When Ca2CdIBr5 (Cm) (+1.2% uniaxial strain along [010]) is calculated with vdW-DF-C09, the elastic strain energy is 0.485 meV per atom and the σ (uniaxial, tension positive) is 0.427 GPa.
When In2GeTe (I-42d, tetragonal) ((001) biaxial strain, ε = +1.6%) is calculated with r2SCAN, the elastic strain energy is 3.044 meV per atom and the direction-averaged in-plane stress σ_ip (positive for tension) is 0.912 GPa.
When Ga3AlAsSb3 (Pmm2, orthorhombic) ((100) biaxial strain, ε = +2.4%) is calculated with r2SCAN, the elastic strain energy is 12.10 meV per atom and the direction-averaged in-plane stress σ_ip (positive for tension) is 2.864 GPa.
We ran r2SCAN on Cu2Al2SeSTe2 (C2, monoclinic) (+3% uniaxial deformation along [010]) and found that its elastic strain energy is 3.257 meV per atom and its σ (uniaxial, tension positive) is 1.516 GPa.
When As2S2Se (R-3m, rhombohedral) ((0001) biaxial strain, ε = -0.75%) is calculated with PET-MAD-S 1.6+D3(BJ) (machine-learned potential), the elastic strain energy is 0.830 meV per atom and the direction-averaged in-plane stress σ_ip (positive for tension) is -0.861 GPa.
We ran PET-OMAD-S (machine-learned potential) on In4GaAs3Sb2 (R3m, rhombohedral) ((11-20) biaxial strain, ε = +1.5%) and found that its elastic strain energy is 3.783 meV per atom and its direction-averaged in-plane stress σ_ip (positive for tension) is 1.344 GPa.
We ran SevenNet-0 (machine-learned potential) on Ca4As2BrI (R-3m) (+4.5% shear strain between [11-20] and [1-100]) and found that its elastic strain energy is 3.204 meV per atom and its shear stress is 0.753 GPa.
When SrCaPd2Al4Si2 (C2) (-1.2% biaxial strain in the (100) plane) is calculated with PBEsol (remark: doubtful), the elastic strain energy is 2.628 meV per atom.
We ran r2SCAN+rVV10 on lime (calcium oxide) (-1.2% uniaxial deformation along [110]) and found that its elastic strain energy is 1.367 meV per atom and its σ (uniaxial, tension positive) is -2.453 GPa.
When Ga3PAsSb (P3m1, trigonal) (+1% uniaxial deformation along [0001]) is calculated with r2SCAN, the elastic strain energy is 0.957 meV per atom and the σ (uniaxial, tension positive) is 1.334 GPa.
When zinc blende aluminum nitride (-2% uniaxial deformation along [110]) is calculated with optB88-vdW, the elastic strain energy is 4.458 meV per atom and the σ (uniaxial, tension positive) is -6.846 GPa.
We ran PBEsol on RuAl2 (I4/mmm, tetragonal) (-1.5% uniaxial deformation along [110]) and found that its elastic strain energy is 3.015 meV per atom and its σ (uniaxial, tension positive) is -4.742 GPa.